First-principles data

PBEsol predicts that rhombohedral CaCuLa<sub>2</sub> (R-3m) has a cell volume per atom of 32 A^3/atom.
SevenNet-l3i5 (machine-learned potential) predicts that ZrPd2Cu (I4/mmm) (-4.5% biaxial strain in the (110) plane) has a cell volume per atom of 16 A^3/atom.